* AlB2 (P6/mmm): isotropic Eliashberg theory in r2SCAN isotropic Eliashberg Tc 2.7 K